Simulation summary

According to r²SCAN+U, Ba3Bi2FeO9 [P-3m1] (evaluated at temperature T = 300 K) has a phonon frequency at 50% of cumulative κ_lat (grain size 100 nm) of 90 cm-1 and a phonon frequency at 90% of cumulative κ_lat (grain size 100 nm) of 274 cm-1.